Task: estimate the r²SCAN with HSE06 band edges result for N vacancy in Ca3AsN [Pnma] (remark: further charges may be stable).
Answer: unpaired electrons (charge +2) 1 and unpaired electrons (charge +1) 0.00

Q: What does r²SCAN with HSE06 band edges give for an iron atom occupying an yttrium lattice site (Fe_Y) in Bi1 O3 Y1 [Pnma] (remark: further charges may be stable)?
A: The unpaired electrons (charge +1) is 4, the unpaired electrons (charge 0) is 5 and the unpaired electrons (charge -1) is 4.

Task: estimate the r²SCAN with HSE06 band edges result for a carbon atom occupying an antimony lattice site (C_Sb) in half-Heusler TaRuSb.
Answer: unpaired electrons (charge +3) 0.00, unpaired electrons (charge +1) 0.00, unpaired electrons (charge 0) 1 and unpaired electrons (charge -1) 0.00

Task: estimate the r²SCAN with HSE06 band edges result for a silicon atom occupying a gallium lattice site (Si_Ga) in Ga1 O6 Sr2 Ta1 [I4/m] (remark: further charges may be stable).
Answer: unpaired electrons (charge +1) 0.00 and unpaired electrons (charge 0) 1